| crystal | space group | functional | result |
|---|---|---|---|
| silver palladium aluminum fluoride (Ag$_{2}$PdAlF$_{6}$) | P$\bar{1}$ | DFT-r2SCAN | splitting between the top valence band and the next same-spin band 0.12 eV |
| MoCoO4Cl | P4/nmm, tetragonal | r2SCAN+U+rVV10 | splitting between the top valence band and the next same-spin band 0.01 eV |
| sodium barium neptunium selenide (Na$_{3}$Ba$_{2}$NpSe$_{6}$) | C2/m | r2SCAN+rVV10 | splitting between the top valence band and the next same-spin band 0.00 eV |
| Ca2MnHfO6 | P21/c | r2SCAN+U | splitting between the top valence band and the next same-spin band 0.00 eV |
| Ba$_{2}$Sr$_{6}$MnTi$_{7}$O$_{22}$ | Cmm2 | r2SCAN+U | splitting between the top valence band and the next same-spin band 0.11 eV |
| thallium cerium uranium sulfide (Tl$_{2}$CeUS$_{4}$) | P2/m | r2SCAN+rVV10 | splitting between the top valence band and the next same-spin band 0.00 eV |
| PuNaK2Br6 | P2_1/c, monoclinic | r2SCAN+rVV10 | splitting between the top valence band and the next same-spin band 0.00 eV; energy spacing ΔE between the α- and β-spin valence-band tops 1.87 eV |
| Ag$_{2}$ClF$_{2}$ | Fddd | DFT-r2SCAN | splitting between the top valence band and the next same-spin band 0.00 eV |
| Cu$_{2}$MnSnTeSe$_{3}$ | Cm | r2SCAN+rVV10 | splitting between the top valence band and the next same-spin band 0.02 eV |
| CuCo2F9 | C2 | r2SCAN+U | splitting between the top valence band and the next same-spin band 0.00 eV |
| pyroxene CaNiGe$_{2}$O$_{6}$ | - | r2SCAN+U | splitting between the top valence band and the next same-spin band 0.00 eV |
| PuBr3Cl | Imma | r2SCAN+rVV10 | splitting between the top valence band and the next same-spin band 0.01 eV |